According to PBEsol, antiperovskite CuNi3N (compare: elements) has a GGA-PBEsol atomic volume of 10.00 A^3/atom, an E_form at the PBEsol level of -0.064 eV per atom and a maximum local magnetic moment (PBEsol) of 0.00 μ_B.